Simulation summary

Compound; Symmetry; Functional; Spin magnetic moment μ_S on the vanadium atom [μ_B]
A15 V3Ge; Pm-3n; r2SCAN+D3; 0.13
A15 SnV₃; -; r2SCAN0; 2.15